Mg2SnGe2O8 (space group C2/m) by HSE06 => lattice parameter a 10.40 Å, b 5.756 Å, c 5.056 Å, ρ_calc 5.170 g/cm^3, average distance from each atom to its closest neighbor 1.934 Å, cell angle beta (conventional cell) 110.8 degrees
UAl3 (space group Pm-3m) by vdW-DF-cx => lattice parameter a 4.246 Å; vs measured: a = 4.287 Å (cubic)
Sc2SeTe (space group R-3m) by r2SCAN => lattice parameter a 4.001 Å, c 19.78 Å, ρ_calc 5.387 g/cm^3, average distance from each atom to its closest neighbor 2.769 Å, separation of the closest pair of atoms 2.693 Å
L12 scandium trialuminide by LAK => lattice parameter a 4.097 Å; vs measured: a = 4.1 Å (Cu3Au type)
MgSe3TeZn3 (space group P3m1), -1% equibiaxial strain in (11-20) by HSE06 => lattice parameter a 4.133 Å, c 13.47 Å, ρ_calc 4.830 g/cm^3, average distance from each atom to its closest neighbor 2.497 Å, minimum distance from Se to its nearest neighbors 2.457 Å, longest Se–neighbour distance in the first coordination sphere 2.573 Å
AsHgP (space group C2) by PBEsol => lattice parameter a 6.994 Å, b 5.534 Å, c 6.856 Å, ρ_calc 7.920 g/cm^3, average distance from each atom to its closest neighbor 2.481 Å, cell angle beta (conventional cell) 104.4 degrees
Nb5Si3 (pentaniobium trisilicide) (space group I4/mcm) by vdW-DF2 => lattice parameter a 6.707 Å, c 12.133 Å; vs measured: a = 10.026, c = 5.071 Å (β, W5Si3 type)
HfAu3 (space group Pmmn) by HSE06 => lattice parameter a 4.848 Å, b 6.038 Å, c 4.914 Å